DFT results

| formula | space group | functional | unit cell volume (11 atoms) [Å³] |
|---|---|---|---|
| SrAg2C2O6 | P-3 | r²SCAN+rVV10 | 152.5 |